Q: What does r2SCAN give for orthorhombic Mo5Cr (Cmmm)?
A: The bulk modulus is 243 GPa.